{"compound": "Zr5Ge3/GaN(0001) Schottky contact", "method": "r²SCAN with HSE06 band edges", "remark": "this method failed its lab check", "n-type SBH [eV]": 0.80, "p-type SBH [eV]": 2.35}
{"compound": "rhombohedral Ga4Cu2NiY", "space_group": "R-3m", "method": "DFT (r2SCAN)", "imaginary part of the interband dielectric function at 3 eV": 14, "imaginary part of the interband dielectric function at 5 eV": 9.7}
{"compound": "tetragonal RuCoLaSi2", "space_group": "I-4m2", "method": "DFT (r2SCAN)", "B_0 [GPa]": 123}
{"compound": "tetragonal AuPt9Sc2", "space_group": "P4/mmm", "method": "DFT (r2SCAN)", "Sc-site V_zz [×10²¹ V/m²]": -0.34, "asymmetry parameter η of the Sc EFG tensor": 0.00, "magnitude of C_Q(Sc) [MHz]": 1.80, "highest pure quadrupole resonance frequency of scandium [MHz]": 0.386}
{"compound": "tetragonal Al2FeB2", "space_group": "P4/mbm", "method": "DFT (r2SCAN)", "max. phonon frequency [cm^-1]": 857, "phonon band centre [cm^-1]": 410, "θ_D (from mean phonon frequency) [K]": 786, "max. phononic bandgap width [cm^-1]": 163, "zero-point vibrational energy (ZPVE) [meV per atom]": 76.2, "specific isochoric heat capacity c_v at T = 298 K [J/g·K]": 0.685}
{"compound": "Ta4Fe3Ru", "space_group": "P4/mmm", "method": "DFT (r2SCAN)", "B_0 [GPa]": 226}
{"compound": "Cs4SrCaMg2Bi4", "space_group": "Fmm2", "method": "DFT (r2SCAN)", "a-axis lattice constant [Å]": 10.66, "b lattice parameter [Å]": 10.69, "c [Å]": 18.21, "mass density [g/cc]": 4.942, "average distance from each atom to its closest neighbor [Å]": 3.450}
{"compound": "tetragonal BiMgBaF", "space_group": "P4/nmm", "system": "Al_Mg", "method": "r²SCAN+rVV10 with HSE06 band edges", "donor level (0/+) above E_v [eV]": 1.48, "donor level (0/+) below E_c [eV]": 0.02}
{"compound": "tetragonal Al3InPd4La2", "space_group": "P-4m2", "method": "DFT (r2SCAN)", "absorption cross section per unit volume of a small sphere in water from 400 to 700 nm [μm²/μm³]": 31, "absorption cross section per unit volume of a small sphere in water from 700 to 1350 nm [μm²/μm³]": 4.8}
{"compound": "monoclinic palladium sulfite (PdSO3)", "space_group": "P2_1/m", "system": "T/K = 300", "method": "r²SCAN+rVV10", "median speed of heat-carrying phonons along the highest-κ direction [km/s]": 3.0}
{"compound": "monoclinic Ag2NaRbSe2", "space_group": "C2/m", "method": "evGW0@r²SCAN", "calculated smallest valence-to-conduction band gap at the same k-point [eV]": 3.980}
{"compound": "Pd2Bi", "space_group": "Cmc21", "system": "(110) surface, 10.1 Å film", "method": "DFT (r2SCAN)", "average distance from each atom to its closest neighbor [Å]": 2.720, "vertical distance between the film's topmost and bottommost nuclei [Å]": 8.900, "minimum interatomic distance [Å]": 2.656}
{"compound": "wurtzite BeO", "space_group": "P63mc", "experiment": "refractive index 1.719 (bromellite (wurtzite type), at 589 nm)", "method": "G0W0+BSE", "n(589 nm) with excitonic effects": 1.746}
{"compound": "monoclinic Ag2Br2Cl", "space_group": "C2/m", "method": "r²SCAN+rVV10", "Ag–Cl nearest-neighbor distance [Å]": 2.46, "Ag–Br nearest-neighbor distance [Å]": 2.65}
{"compound": "orthorhombic Sc5SbBi4", "space_group": "Immm", "system": "neutral V_Bi (site 1 of 2), supercell size: 30 atoms", "method": "OFR2", "average DOS within approximately ±0.4 eV of the Fermi level [states/eV per atom]": 0.312}
{"compound": "Ba2Zn2P2O", "space_group": "C2/m", "method": "DFT (r2SCAN)", "one-dimensional r.m.s. amplitude of vibration of barium atoms at 0 K [Å]": 0.040, "one-dimensional r.m.s. amplitude of vibration of zinc atoms at 0 K [Å]": 0.046, "one-dimensional r.m.s. amplitude of vibration of phosphorus atoms at 0 K [Å]": 0.052, "one-dimensional r.m.s. amplitude of vibration of oxygen atoms at 0 K [Å]": 0.065}